DFT results

crystal  symmetry  method  result
ordered Cd0.5Zn0.5S  R3m, No. 160  MACE-MPA-0 (machine-learned potential)  unit cell volume (hexagonal axes) 277.6 Å³; number of atoms in the cell 12
NbNi5I2  I4/mmm, No. 139  r2SCAN+rVV10  unit cell volume (Z = 2) 280.0 Å³
Pb4GeSe2Te3  I4mm, No. 107  r2SCAN  unit cell volume (20 atoms) 637.1 Å³
LiFePO4  Pnma, No. 62  r2SCAN+U  unit cell volume (28 atoms) 297.6 Å³